Simulation summary

[HSE06+D3] Hg2CdGa2Sn6I14Br2Cl8 [P-1]: unit-cell volume (35 atoms) = 1207 Å³